Crystal & Symmetry & Functional & Electric field gradient V_zz at Ba [×10²¹ V/m²] & Electric field gradient asymmetry η at the barium nucleus & Magnitude of the Ba quadrupole coupling constant [MHz] & Frequency of the uppermost Ba NQR line [MHz] & Electric field gradient V_zz at Zn [×10²¹ V/m²] & Electric field gradient asymmetry η at the zinc nucleus \\
\hline
Ba2ZnIn4Al3 & P-4m2 & r2SCAN & 3.62 & 0.42 & 20.7 & 10.6 & -3.58 & 0.00 \\